Calculated properties

Within r2SCAN, cubic Ti6In2Se (Fm-3m) is found to have a unit cell volume (36 atoms) of 679.0 Å³ and a volume per atom of 18.86 Å³.
Within r²SCAN+rVV10, orthorhombic Li7NBr4 (Imm2) is found to have a unit cell volume of 443.0 Å³ and a number of atoms in the cell of 24.
Within PBEsol, monoclinic SrCaZn4P4 (C2/m) is found to have a unit cell volume (20 atoms) of 384.3 Å³ and a volume per atom of 19.21 Å³.
orthorhombic ZrMoIr2Si2 (Pmc21) was studied in PBE, where its unit cell volume (Z = 2) equals 183.8 Å³.